HSE predicts that CaMnBr4Cl2 (C2, monoclinic) (remark: doubtful: it includes the strain energy of another functional's geometry) has an excess enthalpy over a mechanical mixture of C2 CaMnCl6 and C2 CaMnBr6 of -2.684 meV per atom.